When Ru2VIn (space group Fm-3m, #225) is calculated with DFT (r2SCAN), the density is 10.32 g/cm³, the cohesive energy is 5.14 eV/atom and the states at Fermi level is 0.154 per eV per atom.
We ran DFT (r2SCAN) on Cu2ScInO4 (space group R-3m, #166) and found that its density is 5.52 g/cm³, its energy above competing phases is 17 meV/atom and its cohesive energy is 5.15 eV/atom.